Computed values

MgPtAsO6 (P-31c) | DFT-r2SCAN (remark: metallic, and in good metals electrons carry most of the heat) | B/G ratio 1.89 | longitudinal wave velocity 6.05 km/s | shear-wave speed cs 3.37 km/s | mean sound velocity vm 3.75 km/s | Debye characteristic temperature 511 K | minimum lattice contribution to the thermal conductivity 1.5 W/m-K